Q: What does r2SCAN give for the (110) surface of CsOH·2H2O [Pca21] (ending in 2 H (out of OH2) over OH3 (out of O2H4), half a plane of H, OH (out of O2H4), O (out of OH2) and OH, from the bulk band edges)?
A: The surface electron affinity is 0.33 eV.

Q: What does r2SCAN give for Mg₄PbSe₂Te₃ [C2/m]?
A: The ΔH_f is -1.01 eV per atom.